{"formula": "trigonal Ti5TaC4", "sg": "P3m1", "xc": "HSE06", "ΔE_f [eV/atom]": -0.8}
{"formula": "monoclinic CuPt2Co3", "sg": "C2/m", "xc": "r2SCAN", "ΔE_f [eV/atom]": -0.1}
{"formula": "Nb4VIr5", "sg": "P4/mmm", "xc": "r2SCAN", "ΔE_f [eV/atom]": -0.6}
{"formula": "triclinic Ba7Sr2Si12O15C6N20", "sg": "P1", "xc": "PBE0", "ΔE_f [eV/atom]": -1.8}
{"formula": "Sm4Si2O7Se3", "sg": "I41/amd", "xc": "r2SCANh", "ΔE_f [eV/atom]": -3.2}
{"formula": "orthorhombic KICl2", "sg": "Pnma", "xc": "r2SCAN+rVV10", "ΔE_f [eV/atom]": -1.3}
{"formula": "tetragonal Y4Sr4Ba", "sg": "I4/mmm", "xc": "SevenNet-l3i5 (machine-learned potential)", "ΔE_f [eV/atom]": 0.2}
{"formula": "tetragonal Al3Ir2Mn", "sg": "P4/mmm", "xc": "AM05", "ΔE_f [eV/atom]": -0.7}
{"formula": "monoclinic FeLiBr2I2", "sg": "C2", "xc": "MACE-MPA-0 (machine-learned potential)", "remark": "doubtful: it relaxed to a cell whose proportions differ from the given one's by over 8%", "ΔE_f [eV/atom]": -0.9}
{"formula": "triclinic Hg2Mg4Te3S3", "sg": "P1", "xc": "PBEsol+D3", "ΔE_f [eV/atom]": -0.8}
{"formula": "CoMn7", "sg": "Fm-3m", "xc": "r2SCAN+rVV10", "remark": "not the ground state; doubtful", "ΔE_f [eV/atom]": 0.4}
{"formula": "tetragonal Sn2RuNiLa", "sg": "P4/nmm", "xc": "r2SCAN+rVV10", "remark": "doubtful: it includes the strain energy of another functional's geometry", "ΔE_f [eV/atom]": -0.6}
{"formula": "cubic GaCuPt6", "sg": "Fm-3m", "xc": "r2SCAN", "ΔE_f [eV/atom]": -0.3}
{"formula": "Ta2Mn2Cr3Ru", "sg": "Pmmm", "xc": "LDA", "remark": "doubtful: it includes the strain energy of another functional's geometry", "ΔE_f [eV/atom]": 0.1}
{"formula": "orthorhombic ZrI3", "sg": "Pmmn", "xc": "SCAN", "ΔE_f [eV/atom]": -1.1, "measured": "ZrI3 (phase not stated): formation enthalpy -397.48 kJ/mol (298 K)"}
{"formula": "orthorhombic CoNd2C", "sg": "Immm", "xc": "r2SCAN", "ΔE_f [eV/atom]": -0.2}
{"formula": "monoclinic CsV(C2O4)2·6H2O", "sg": "C2/m", "xc": "r2SCAN+U+rVV10", "ΔE_f [eV/atom]": -1.3}
{"formula": "tetragonal TiZn2GeN4", "sg": "I-4", "xc": "HSE06", "ΔE_f [eV/atom]": -0.6}
{"formula": "V6SnGe", "sg": "Pm-3", "xc": "r2SCAN", "ΔE_f [eV/atom]": -0.2}
{"formula": "Hf2Si", "sg": "I4/mcm", "xc": "OFR2", "remark": "doubtful: it includes the strain energy of another functional's geometry", "ΔE_f [eV/atom]": -0.8, "measured": "formation enthalpy -190 kJ/mol (298 K)"}
{"formula": "cubic Os4Tb3Ge13", "sg": "Pm-3n", "xc": "r2SCAN", "ΔE_f [eV/atom]": -0.3}
{"formula": "triclinic CrSc7Y8O24", "sg": "P-1", "xc": "r2SCAN0", "ΔE_f [eV/atom]": -3.8}
{"formula": "rhombohedral Sn3Mg4Se5Te2", "sg": "R3m", "xc": "HSE06", "remark": "doubtful: it includes the strain energy of another functional's geometry", "ΔE_f [eV/atom]": -0.8}
{"formula": "InSb4Se7", "sg": "P-3m1", "xc": "vdW-DF2", "remark": "doubtful: it includes the strain energy of another functional's geometry", "ΔE_f [eV/atom]": -0.2}